Calculated properties

GW (G0W0 from r2SCAN) gives AgCuHgS4Si (space group #82) a quasiparticle renormalization factor Z at the VBM of 0.71 and a renormalisation factor Z at the conduction-band minimum of 0.78.

GW (G0W0 from r2SCAN) gives K4V2O7 (space group C2/m) a quasiparticle renormalization factor Z at the VBM of 0.75 and a renormalisation factor Z at the conduction-band minimum of 0.76.

GW (G0W0 from HSE06) gives Ag2CdGeSe3Te (space group #8) a quasiparticle renormalization factor Z at the VBM of 0.75 and a renormalisation factor Z at the conduction-band minimum of 0.77.

GW (G0W0 from r2SCAN) gives MgCd4O5 (space group I-4) a quasiparticle renormalization factor Z at the VBM of 0.70, a renormalisation factor Z at the conduction-band minimum of 0.78, a bandgap calculated with spin–orbit coupling (SOC) of 1.65 eV and a computed minimum vertical band gap in the presence of SOC of 1.65 eV.

GW (G0W0 from HSE06) predicts that Ag2BeSnTe4 (space group #121) has a quasiparticle renormalization factor Z at the VBM of 0.71 and a renormalisation factor Z at the conduction-band minimum of 0.72.

GW (G0W0 from r2SCAN) gives LaCu2O4 (space group I41/a) a quasiparticle renormalization factor Z at the VBM of 0.66 and a renormalisation factor Z at the conduction-band minimum of 0.66.

GW (G0W0 from HSE06) gives CuInSSe (space group #24) a quasiparticle renormalization factor Z at the VBM of 0.74 and a renormalisation factor Z at the conduction-band minimum of 0.79.